Task: estimate the DFT-r2SCAN result for MgCdTe2 in Pmc21.
Answer: unit cell volume (8 atoms) 276.2 Å³